Calculated properties

| Compound | Symmetry | Theory | Result |
|---|---|---|---|
| Au3PdSr2Ge4 | P-4m2, #115 | DFT-r2SCAN | nearest-neighbour Au–Ge distance 2.56 angstrom; nearest-neighbour Pd–Ge distance 2.58 angstrom; nearest-neighbour Sr–Au distance 3.42 angstrom |
| Na2Li2OsO6 | P-31m | DFT-r2SCAN | nearest-neighbour Os–O distance 1.85 angstrom; nearest-neighbour Li–O distance 2.05 angstrom; nearest-neighbour Na–O distance 2.38 angstrom |
| Pd14PtBi | Amm2 | DFT-r2SCAN | dNN(Pd–Pd) 2.76 angstrom; nearest-neighbour Pd–Bi distance 2.78 angstrom; nearest-neighbour Pd–Pt distance 2.78 angstrom |
| Ba2Ir5B4 | Fmmm | DFT-r2SCAN | nearest-neighbour Ir–B distance 2.17 angstrom; nearest-neighbour Ba–B distance 3.12 angstrom |
| Sr2PdO3 | Immm | DFT-r2SCAN | nearest-neighbour Pd–O distance 2.00 angstrom; nearest-neighbour Sr–O distance 2.47 angstrom |
| NbTiBiO6 | P1, #1 | DFT-r2SCAN | nearest-neighbour Ti–O distance 1.82 angstrom; nearest-neighbour Nb–O distance 1.85 angstrom; nearest-neighbour Bi–O distance 2.18 angstrom |
| ThSr2F8 | I4/mmm, #139 | DFT-r2SCAN | nearest-neighbour Th–F distance 2.34 angstrom; nearest-neighbour Sr–F distance 2.51 angstrom |
| Au2Cu3Pt | Cmmm, #65 | DFT-r2SCAN | nearest-neighbour Pt–Cu distance 2.61 angstrom; nearest-neighbour Cu–Au distance 2.64 angstrom |